r²SCAN+rVV10 run on KTlSnSe5 (I4/mcm) finished: cell volume V (Z = 4) = 880.3 Å³, volume per atom = 27.51 Å³
BEEF-vdW run on Tl₃CdBi (P2₁/m) finished: conventional cell volume = 323.1 Å³, number of formula units Z = 2, volume per atom = 32.31 Å³
r²SCAN+rVV10 run on La3SiI3 (I4132) finished: cell volume V = 2019 Å³, number of formula units Z = 8
DFT (r2SCAN) run on PbOSe (P213) finished: volume of the unit cell = 234.4 Å³, number of formula units Z = 4
DFT (r2SCAN) run on Ti₅Ta₂Mo₅ (C2/m) finished: conventional cell volume = 392.9 Å³, number of atoms in the cell = 24, volume per atom = 16.37 Å³
PBEsol+D3(BJ) run on ZnSe (zinc(II) selenide) (P4₂/mnm) finished: unit-cell volume = 182.6 Å³, number of formula units Z = 4, volume per atom = 22.82 Å³
r²SCAN+rVV10 run on Hg₂Te (Cmcm) finished: unit-cell volume = 365.3 Å³, number of atoms in the cell = 12
DFT (r2SCAN) run on palmierite-type lead orthovanadate finished: cell volume (hexagonal axes) = 566.3 Å³, number of formula units Z = 3, volume per atom = 14.52 Å³